First-principles data

crystal & symmetry & method & highest long-lived on-site d-electron moment in the paramagnetic (PM) phase [μB] & largest instantaneous d-shell moment m_inst [μB] \\
\hline
MgRh2BiO6 & R3 & PBEsol+DMFT & 0.082 & 1.166 \\